Calculations on Mn6Pt9Ga4 (space group P-4m2) with r²SCAN (remark: the magnetic order is undecided) yield a magnetic moment per formula unit of 0.00 μB.
With PBEsol+SOC, we obtain for ErOs2Si2 (space group I4/mmm) (remark: other calculations of this phase find no net moment) a net moment of 2.49 μB/formula unit.
With r²SCAN, we obtain for CaBe(CO3)2 (space group C2) a total magnetic moment of 0.00 μB/formula unit.
Calculations on NbO(PO4) (niobyl phosphate) (space group Pca21) with r²SCAN yield a magnetic moment of 0.00 μB/formula unit.